Computed values

## Ce4CI2BrCl2 in C2/m
r2SCAN+U results
formation energy per atom: -1.69 eV atom⁻¹

## TiTaNb₂ in #216
r2SCAN results
formation energy per atom: 0.05 eV atom⁻¹

## KSnS₃ in #2
r2SCAN+rVV10 results
formation energy per atom: -0.82 eV atom⁻¹

## CsBiGeS₄ in #14
r2SCAN+D4 results
formation energy per atom: -0.78 eV atom⁻¹